According to HSE06 with spin-orbit coupling where it matters, at 300 K, monoclinic Ga7 Hg4 In1 O16 (C2/m) has a density-of-states mass of the electrons in HSE06 of 0.21 mₑ.